Compound, Space group, Theory, Remark, Result
K₂NaInAs₂, "Ibam, orthorhombic", PBE, -, volume of the unit cell (24 atoms) 727.2 Å³
NiAgAu₂In₂, "P3m1, trigonal", PET-OMat-S (machine-learned potential), -, volume of the unit cell (6 atoms) 109.8 Å³
MgCo, "P4/mmm, tetragonal", PET-OMat-S (machine-learned potential), -, volume of the unit cell (2 atoms) 28.35 Å³; volume per atom 14.17 Å³
TaV2Si, Cm, r2SCAN, -, volume of the unit cell 339.6 Å³; number of formula units Z 6
Cs₂UNb₃O₁₂, "R-3m, rhombohedral", r2SCAN, -, volume of the unit cell (hexagonal axes) 912.1 Å³; number of atoms in the cell 54
ordered InP₀.₅As₀.₅, "P-4m2, tetragonal", PBEsol, -, volume of the unit cell 106.9 Å³; number of atoms in the cell 4
InBP₂, "P3m1, trigonal", PET-OMat-S (machine-learned potential), -, volume of the unit cell (Z = 1) 72.56 Å³; volume per atom 18.14 Å³
Hf₂Zr₂TiN₅, "R-3m, rhombohedral", PBE, -, volume of the unit cell (hexagonal axes) 345.2 Å³; number of formula units Z 3
BaRaCaSeO₆, "F-43m, cubic", vdW-DF2, -, volume of the unit cell (Z = 4) 615.1 Å³
half-Heusler MgAuSn, -, MS2, -, volume of the unit cell 263.6 Å³; number of atoms in the cell 12; volume per atom 21.97 Å³
Au₂AsPO₈, "P-4, tetragonal", MACE-MPA-0 (machine-learned potential), -, volume of the unit cell (12 atoms) 169.1 Å³; volume per atom 14.09 Å³
Tl₂CaPbBr₆, "Fm-3m, cubic", B3LYP, -, volume of the unit cell (40 atoms) 1642 Å³; volume per atom 41.04 Å³
Ca₂Sc₂AlSe₆, "C2/m, monoclinic", r2SCAN+D3(BJ)-ATM, -, volume of the unit cell 522.0 Å³; number of formula units Z 2
LuInO₃, "Ibca, orthorhombic", r2SCAN+rVV10, -, volume of the unit cell (80 atoms) 1074 Å³; volume per atom 13.43 Å³
La₂Co₈AlGa, "Immm, orthorhombic", SevenNet-l3i5 (machine-learned potential), doubtful: it relaxed to a cell whose proportions differ from the given one's by over 8%, volume of the unit cell 356.5 Å³; number of atoms in the cell 24
LiTa₂₇O₂₇, "P4/mmm, tetragonal", r2SCAN, -, volume of the unit cell 674.9 Å³; number of atoms in the cell 55; volume per atom 12.27 Å³
Si₂GeO₆, "C222, orthorhombic", SevenNet-l3i5 (machine-learned potential), -, volume of the unit cell (Z = 2) 267.8 Å³; volume per atom 14.88 Å³
TiCu₂As₂, "P-3m1, trigonal", r2SCAN+rVV10, -, volume of the unit cell 78.65 Å³; number of formula units Z 1; volume per atom 15.73 Å³
InS, C2/m, LDA, -, volume of the unit cell 177.3 Å³; number of formula units Z 4
V₃Cr₃Ge₂, "R32, rhombohedral", PBEsol, -, volume of the unit cell (hexagonal axes) 293.1 Å³; number of formula units Z 3
Al₃B₂As₅, "R3m, rhombohedral", PBEsol, -, "volume of the unit cell (hexagonal axes, 30 atoms) 572.8 Å³"
Sc5Sn4, C2/m, r2SCAN, -, volume of the unit cell (18 atoms) 413.4 Å³
C16H6Cl2N4, P21/c, PET-OMAD-S+D3(BJ) (machine-learned potential), -, volume of the unit cell (Z = 2) 606.7 Å³
alpha-TbB₃O₆, -, r2SCAN, -, volume of the unit cell 383.6 Å³; number of formula units Z 4